First-principles data

r2SCAN meta-GGA predicts that the (10-11) surface of Sc2O3 (R-3c) (ending in O over Sc) has a shift of the outer O atoms toward the vacuum, relative to the slab midplane of -0.12 angstrom.

r2SCAN meta-GGA predicts that C2NZr6 (P4_2/mnm) has a ρλ along the worst axis of 15.6 ×10⁻¹⁶ Ω m².

r2SCAN meta-GGA gives a (0 1 0) slab of Cr7Nb5O24 (Cmm2) (remark: on the second side of (010), O next to Cr, H to O) a r²SCAN co-adsorption energy of adjacent H2O fragments of -1.10 eV.

AM05 gives a (0 1 0) slab of PtSrZn (Pnma) (6.7 Å thick film) a vacuum work function of 2.6 eV.

DFT (PBEsol) predicts that NbO2Sc6Ta (Fm-3m) has an atomic volume of 17 Å³ per atom.

HSE06 hybrid DFT predicts that F11Fe10O9 (P1) has a highest Fe on-site moment magnitude within atom-centered spheres of 3.93 Bohr magnetons and a highest O on-site moment magnitude within atom-centered spheres of 0.30 Bohr magnetons.

r2SCAN meta-GGA gives a (0 0 1) slab of In2Nb5 (C2/m) (14.7 Å thick film) an average nearest-neighbor distance ⟨d_NN⟩ of 2.804 angstrom, a slab thickness between the outermost nuclei of 12.71 angstrom and a shortest interatomic contact of 2.705 angstrom.

r2SCAN meta-GGA gives InNi2Pr (Pmma) a principal component of the electric field gradient at the indium site of 5.71 ×10²¹ V/m², an In quadrupolar asymmetry parameter η_Q of 0.08, an In quadrupolar coupling constant C_Q (absolute value) of 107 MHz and a highest pure quadrupole resonance frequency of indium of 17.8 MHz.

r2SCAN+rVV10 gives palladium(IV) oxide (R-3m) an energy separation between the two highest valence bands of 1.21 eV.

DFT (PBEsol) predicts that the (100) surface of HfZrNb2Sn2 (I4mm) (4.0 Å film) has a vacuum work function of 4.1 eV.

r2SCAN+rVV10 predicts that silver difluoride (Pbcn) has a mean-field ordering temperature of 280 K, a Curie-Weiss temperature θ_CW of -179 K, a magnon bandwidth of 224 meV and a highest magnon speed of 68 km/s.

r2SCAN+rVV10 with HSE06 band edges predicts that tetragonal Cu2WS4(001) with a cubic MgAg(100) overlayer (remark: this method failed a lab check: a barrier's change between two metals on one substrate) has an n-type Schottky barrier height of 0.490 eV and a p-type Schottky barrier height of 1.81 eV.

TASK gives ordered Mg0.25Zn0.75Se (P-43m) (cell parameters taken from MgZn3Po4) a m_h* (harmonic average over directions) of 0.446 m_e.

HSE06 hybrid DFT gives La3NS3 (Pnma) an E_f of -2.2 eV/atom.

HSE06 hybrid DFT gives LuO6Sr2U (Fm-3m) a calculated band gap of 3.7 eV.

r2SCAN+U and HSE06 predicts that vanadyl selenite (P2_1/c) has a high-frequency dielectric constant of 3.90, an ε_ionic of 4.69, an index of refraction of 1.97, a birefringence of 0.176, a normal-incidence reflectivity from ε_∞ of 0.107 and an α_e of 9.08 Å³ per formula unit.